| crystal | symmetry | functional | result |
|---|---|---|---|
| Au4Ag4Sn | I4/mmm, no. 139 | MACE-MPA-0 (machine-learned potential) | unit cell volume (Z = 2) 335.7 Å³; volume per atom 18.65 Å³ |
| Mg2CdZnTe4 | Pmm2, no. 25 | WC | unit cell volume 256.5 Å³; number of formula units Z 1 |
| InAlN2 | R3m, no. 160 | revPBE+D3(BJ) | unit cell volume (hexagonal axes) 153.7 Å³; number of atoms in the cell 12; volume per atom 12.81 Å³ |
| Ti2Ga2Al | P4/m, no. 83 | r2SCAN meta-GGA | unit cell volume (10 atoms) 155.4 Å³ |
| Zr2V2CN3 | Cmmm, no. 65 | optPBE-vdW | unit cell volume 175.4 Å³; number of atoms in the cell 16 |
| NbTaIr6 | P-6m2 | LAK | unit cell volume 122.1 Å³; number of atoms in the cell 8 |
| Gd2CuO4 | I4/mmm, no. 139 | HSE06 hybrid DFT | unit cell volume (Z = 2) 179.2 Å³ |
| K2PdBr2Cl2 | C2, no. 5 | r²SCAN+rVV10 | unit cell volume (14 atoms) 416.9 Å³ |
| Fe2NiB2 | P2/m, no. 10 | HSE06 hybrid DFT | unit cell volume 45.68 Å³; number of atoms in the cell 5 |
| ZnFe2AsO4 | C2/c, no. 15 | r²SCAN+U | unit cell volume (32 atoms) 364.2 Å³ |
| Y3TaS7 | Cmcm, no. 63 | r2SCAN meta-GGA | unit cell volume 1019 Å³; number of formula units Z 4 |
| K8Te3Se | Pm-3m, no. 221 | DFT (PBE) | unit cell volume 534.7 Å³; number of atoms in the cell 12 |
| WSb2 | I4/mcm | rev-vdW-DF2 | unit cell volume 262.9 Å³; number of formula units Z 4 |
| Ag4SiO4 | P42/n, no. 86 | HSE06 hybrid DFT | unit cell volume (18 atoms) 273.1 Å³ |
| LiCu5Si2 | P4/mmm, no. 123 | r2SCAN meta-GGA | unit cell volume 92.88 Å³; number of atoms in the cell 8; volume per atom 11.61 Å³ |
| MgFeMoO4 | Imma, no. 74 | r²SCAN+U | unit cell volume (Z = 4) 315.0 Å³; volume per atom 11.25 Å³ |
| ThScRh8B8 | P-4m2 | r2SCAN meta-GGA | unit cell volume 209.9 Å³; number of atoms in the cell 18 |
| In4HgS3 | P2/c | PET-MAD-S 1.6 (machine-learned potential) | unit cell volume (Z = 2) 378.7 Å³ |
| CoPd2CuO | P4/mmm, no. 123 | SevenNet-0 (machine-learned potential) | unit cell volume 61.13 Å³; number of formula units Z 1 |
| SnTiO4 | Cmmm | SevenNet-l3i5+D3(BJ) (machine-learned potential) | unit cell volume (Z = 2) 137.7 Å³ |
| InBP2 | R3m, no. 160 | DFT (PBE) | unit cell volume (hexagonal axes, 12 atoms) 223.6 Å³; volume per atom 18.64 Å³ |
| Mo2Sn3S6Se4 | P3m1, no. 156 | rev-vdW-DF2 | unit cell volume (Z = 1) 329.4 Å³; volume per atom 21.96 Å³ |
| RbFeSe2 | C2/c, no. 15 | r²SCAN+rVV10 | unit cell volume (Z = 4) 463.8 Å³ |
| In2C3N6 | C2/m, no. 12 | DFT (PBEsol) | unit cell volume 251.4 Å³; number of formula units Z 2 |